Computed values

When C₈H₈Fe₂N₈O₄S₂ (P-1, no. 2) is calculated with rVV10, the conventional cell volume is 394.3 Å³ and the number of atoms in the cell is 32.
When LuFe3Al2 (P-62m) is calculated with DFT-PBE, the unit cell volume is 272.9 Å³ and the number of formula units Z is 3.
We ran DFT-PBEsol on Al₄CuIrSc₂ (Pm, no. 6) and found that its unit-cell volume is 132.1 Å³ and its number of formula units Z is 1.
We ran r2SCAN+rVV10 on Co₂GeS₄ (I-42m, no. 121) and found that its unit cell volume is 275.8 Å³, its number of atoms in the cell is 14 and its volume per atom is 19.70 Å³.